Within DFT-r2SCAN, an isolated Cu impurity in V$_{12}$Al$_3$C$_8$ [P6$_3$/mcm] (remark: it replaces Al) is found to have a dissolution energy at saturation of 0.28 eV and a misfit volume ΔV of -0.8 Å³ per solute atom.

An isolated Ta impurity in Ni$_3$Sn$_4$ [C2/m] was studied in DFT-r2SCAN (remark: it replaces Sn), where its dissolution energy at saturation equals 1.14 eV and its misfit volume ΔV equals -4.8 Å³ per solute atom.